Computed values

We ran r2SCAN meta-GGA on tetragonal CaRh2Cu4 in I4/mmm, tetragonal and found that its net magnetisation is 1.1 μB per formula unit.